Computed values

Q: What does r²SCAN give for YAuZnIn [F4̄3m]?
A: The real permittivity ε′ at 633 nm is -15 and the ε2 at 633 nm is 19.

Q: What does r²SCAN give for Sc₃Pd₂Zn₉ [Immm]?
A: The real permittivity ε′ at 633 nm is -11 and the ε2 at 633 nm is 17.